When Sc6Ni18Ge11 (#71) is calculated with DFT (r2SCAN), the density ρ is 7.67 g/cm3, the ΔE vs. competing phases is -8 meV/atom, the cohesion energy is 4.88 eV/atom and the electronic DOS g(E_F) is 0.45 per eV per atom.
We ran r²SCAN+rVV10 on IrAsSe (Pca21) and found that its density ρ is 10.89 g/cm3 and its cohesion energy is 5.07 eV/atom. Measurements on IrAsSe (pyrite type, Pa-3) find a density of 10.97 g/cm³ (298 K, X-ray density).
We ran DFT (r2SCAN) on Ti2TlC (#129) and found that its density ρ is 8.10 g/cm3, its ΔE vs. competing phases is 260 meV/atom, its cohesion energy is 5.18 eV/atom and its electronic DOS g(E_F) is 0.46 per eV per atom. Experiment gives Ti2TlC (P63/mmc) a density of 8.59 g/cm³ (X-ray diffraction).
We ran a learned potential on a-SiScOxNy (Si:Sc = 92:8, O:N = 91:9) and found that its density ρ is 2.374 g/cm3, its atom density is 69.559 atoms/nm³ and its mean cation coordination number is 4.077.
We ran DFT (r2SCAN) on Ni9N (#162) and found that its density ρ is 8.84 g/cm3, its ΔE vs. competing phases is 72 meV/atom, its cohesion energy is 4.60 eV/atom and its electronic DOS g(E_F) is 1.25 per eV per atom.
When AuSnF3 (P21) is calculated with r²SCAN+rVV10, the density ρ is 7.97 g/cm3, the ΔE vs. competing phases is 60 meV/atom, the cohesion energy is 4.04 eV/atom and the electronic DOS g(E_F) is 0.07 per eV per atom.
When amorphous In78Zn22 oxide is calculated with r²SCAN+rVV10 (remark: a learned potential made the glass), the density ρ is 6.70 g/cm3.
When Y2Pt3GaGe4 (#115) is calculated with DFT (r2SCAN), the density ρ is 10.1 g/cm3.